DFT results

| Compound | Space group | Method | Average plasma frequency [eV] |
|---|---|---|---|
| Li3Mg4Ga | R-3m, no. 166 | r2SCAN+rVV10, from the Fermi surface | 5.68 |